DFT results

When YZnAl4 [F-43m] is calculated with mBEEF, the density of states within about 0.2 eV of the Fermi level is 0.613 states/eV per atom.